Calculated properties

tetragonal CuIn3P2Te2 (No. 115) was studied in HSE06+SOC, where its undoped conductivity over relaxation time (600 K) equals 0.0035 ×10¹⁸ per Ω m s and its undoped conductivity over relaxation time (900 K) equals 0.060 ×10¹⁸ per Ω m s.